Calculated properties

Formula & Symmetry & Method & Absorption cross section per unit volume of a small sphere in water from 400 to 700 nm [μm²/μm³] & Absorption cross section per unit volume of a small sphere in water from 700 to 1350 nm [μm²/μm³] \\
\hline
hexagonal In$_2$Sr & P6$_3$/mmc & r2SCAN & 12 & 1.7 \\
trigonal MnBaAsO$_6$ & P312 & r²SCAN+U & 2.6 & 11 \\
SmIrSi3 & I4mm & r2SCAN & 11 & 4.7 \\
tetragonal Pd$_5$MgSc$_4$ & P4/mmm & r2SCAN & 32 & 5.6 \\
RhAgIn2 & P4/mmm & r2SCAN & 20 & 5.5 \\
hexagonal In$_3$Pd$_2$RhY$_3$ & P$\bar{6}$2m & r2SCAN & 18 & 7.5 \\
cubic GaCrNb$_6$ & Pm$\bar{3}$ & r2SCAN & 11 & 2.7 \\
trigonal Rh$_3$NbMg$_2$ & P$\bar{3}$m1 & r2SCAN & 11 & 5.2 \\
orthorhombic BiInSr$_4$ & Pmmn & r2SCAN & 19 & 5.4 \\
orthorhombic In$_3$SbTe$_2$ & Immm & r²SCAN+rVV10 & 11 & 9.0 \\
trigonal Ni$_8$Sc$_3$Y & P3m1 & r2SCAN & 15 & 4.0 \\
triclinic PdCuSe$_2$ & P$\bar{1}$ & r2SCAN & 19 & 6.5 \\
orthorhombic Rh$_3$BaGe$_6$ & Cmcm & r2SCAN & 13 & 6.4 \\
tetragonal Zn$_2$Ru$_2$LaB & P4/mmm & r2SCAN & 15 & 7.7 \\
cubic Fe$_3$Si & Pm$\bar{3}$n & r2SCAN & 13 & 5.3 \\
orthorhombic Ni$_2$HfSc$_3$ & Pmc2$_1$ & r2SCAN & 14 & 5.9 \\